When SrLa<sub>2</sub>AlC (space group P4/mmm) is calculated with OFR2, the unit-cell volume (5 atoms) is 141.0 Å³.
We ran r2SCAN+rVV10 on Li<sub>2</sub>BaTiSe<sub>4</sub> (space group I-42m) and found that its cell volume is 413.6 Å³ and its number of atoms in the cell is 16.
We ran r2SCAN+SOC on Ti<sub>3</sub>MoSi<sub>2</sub> (space group Fmm2) and found that its unit-cell volume (24 atoms) is 361.0 Å³ and its volume per atom is 15.04 Å³.
When Rb<sub>4</sub>Sc<sub>3</sub>PuTe<sub>8</sub> (space group R-3m) is calculated with r2SCAN+rVV10, the volume of the conventional unit cell (hexagonal axes) is 1675 Å³, the number of formula units Z is 3 and the volume per atom is 34.89 Å³.
We ran rev-vdW-DF2 on LiNCO (space group Cmcm) and found that its unit-cell volume (Z = 4) is 167.2 Å³.
We ran GGA-PBEsol on α-KHF2 (space group I4/mcm) and found that its unit cell volume (16 atoms) is 212.3 Å³ and its volume per atom is 13.27 Å³.
When Rb8Na2LiInAl4F24 (space group P4/mmm) is calculated with r2SCAN meta-GGA, the unit-cell volume (40 atoms) is 593.6 Å³.
We ran r2SCAN meta-GGA on CoCu<sub>4</sub>In<sub>3</sub> (space group P3m1) and found that its cell volume is 130.5 Å³ and its number of atoms in the cell is 8.